Simulation summary

Q: What does r²SCAN give for Mg2InSn2 in Cmmm?
A: The average Bader volume per Mg atom is 7.9 Å^3, the average Bader volume per In atom is 35.5 Å^3 and the average Bader volume per Sn atom is 38.5 Å^3.

Q: What does r²SCAN give for FeMnV2 in P4/mmm?
A: The average Bader volume per V atom is 11.4 Å^3, the average Bader volume per Mn atom is 14.9 Å^3 and the average Bader volume per Fe atom is 15.2 Å^3.

Q: What does r²SCAN give for ZnFe4Ti3 in P4/mmm?
A: The average Bader volume per Ti atom is 10.3 Å^3, the average Bader volume per Fe atom is 15.9 Å^3 and the average Bader volume per Zn atom is 13.3 Å^3.

Q: What does r2SCAN+rVV10 give for AcY2K3Se6 in C2/m?
A: The average Bader volume per K atom is 21.6 Å^3, the average Bader volume per Y atom is 15.6 Å^3, the average Bader volume per Ac atom is 25.4 Å^3 and the average Bader volume per Se atom is 40.5 Å^3.

Q: What does r²SCAN give for KLa2OsO6 in P21/c?
A: The average Bader volume per K atom is 16.6 Å^3, the average Bader volume per La atom is 19.2 Å^3, the average Bader volume per Os atom is 10.8 Å^3 and the average Bader volume per O atom is 14.0 Å^3.

Q: What does r²SCAN give for MnLa2Ge3 in Fmmm?
A: The average Bader volume per La atom is 23.6 Å^3, the average Bader volume per Mn atom is 18.3 Å^3 and the average Bader volume per Ge atom is 25.1 Å^3.

Q: What does r²SCAN give for CoGe2 in C2/m?
A: The average Bader volume per Co atom is 11.9 Å^3 and the average Bader volume per Ge atom is 15.4 Å^3.

Q: What does r²SCAN give for ZnCo2ZrHf in Imm2?
A: The average Bader volume per Hf atom is 15.0 Å^3, the average Bader volume per Zr atom is 14.5 Å^3, the average Bader volume per Co atom is 16.7 Å^3 and the average Bader volume per Zn atom is 15.2 Å^3.